Crystal; Space group; Method; D_calc [g cm⁻³]; Energy above the convex hull of competing phases [meV/atom]; E_coh per atom [eV per atom]; Density of states at the Fermi level [per eV per atom]
Fe₂Ge; P3̄m1, no. 164; r2SCAN meta-GGA; 8.29; 107; 4.36; 0.60